First-principles data

crystal & space group & functional & result \\
\hline
monoclinic AgPdO2 & C2/m & DFT (r2SCAN) & second-order elastic constant C11 270 GPa; second-order elastic constant C12 89.9 GPa; second-order elastic constant C13 96.1 GPa; second-order elastic constant C22 215 GPa; second-order elastic constant C23 44.0 GPa; second-order elastic constant C33 97.7 GPa \\
Hf4CuP & P4/mcc & DFT (r2SCAN) & second-order elastic constant C11 218 GPa; second-order elastic constant C12 116 GPa; second-order elastic constant C13 101 GPa; second-order elastic constant C33 212 GPa; second-order elastic constant C44 73.4 GPa; second-order elastic constant C66 45.5 GPa \\
orthorhombic LaIr2Si & Cmcm & DFT (r2SCAN) & second-order elastic constant C44 64.4 GPa; second-order elastic constant C55 92.4 GPa; second-order elastic constant C66 54.0 GPa \\
monoclinic YCuZn11 & C2/m & DFT (r2SCAN) & second-order elastic constant C46 0.7 GPa \\
orthorhombic Pr3OsO7 & Cmcm & DFT (r2SCAN) & second-order elastic constant C11 278 GPa; second-order elastic constant C12 109 GPa; second-order elastic constant C13 121 GPa; second-order elastic constant C22 177 GPa; second-order elastic constant C23 48.0 GPa; second-order elastic constant C33 276 GPa \\
monoclinic Lu5Ru2O12 & C2/m & DFT (r2SCAN) & second-order elastic constant C46 9.8 GPa \\
wolframite-type gallium niobate & - & DFT (r2SCAN) & second-order elastic constant C44 78.8 GPa; second-order elastic constant C55 112 GPa; second-order elastic constant C66 58.8 GPa; second-order elastic constant C15 -11.5 GPa; second-order elastic constant C25 -34.2 GPa; second-order elastic constant C35 -24.4 GPa \\
monoclinic Li2B6O9F2 & Cc & DFT (r2SCAN) & second-order elastic constant C11 68.4 GPa; second-order elastic constant C12 55.2 GPa; second-order elastic constant C13 26.0 GPa; second-order elastic constant C22 78.9 GPa; second-order elastic constant C23 20.3 GPa; second-order elastic constant C33 80.8 GPa \\
TaAgAu & P4/nmm & DFT (r2SCAN) & second-order elastic constant C11 249 GPa; second-order elastic constant C12 107 GPa; second-order elastic constant C13 116 GPa; second-order elastic constant C33 209 GPa; second-order elastic constant C44 51.8 GPa; second-order elastic constant C66 3.3 GPa \\
tetragonal Dy2Cu2In & P4/mbm & DFT (r2SCAN) & second-order elastic constant C11 118 GPa; second-order elastic constant C12 60.2 GPa; second-order elastic constant C13 63.6 GPa; second-order elastic constant C33 106 GPa; second-order elastic constant C44 44.1 GPa; second-order elastic constant C66 33.6 GPa \\
Er2Mo3Si4 & P21/c & DFT (r2SCAN) & second-order elastic constant C44 105 GPa; second-order elastic constant C55 103 GPa; second-order elastic constant C66 127 GPa; second-order elastic constant C15 0.1 GPa; second-order elastic constant C25 -10.4 GPa; second-order elastic constant C35 6.9 GPa \\
monoclinic KH3PO3F & P2_1/c & DFT (r2SCAN) & second-order elastic constant C44 11.7 GPa; second-order elastic constant C55 10.5 GPa; second-order elastic constant C66 9.0 GPa; second-order elastic constant C15 1.3 GPa; second-order elastic constant C25 1.8 GPa; second-order elastic constant C35 2.7 GPa \\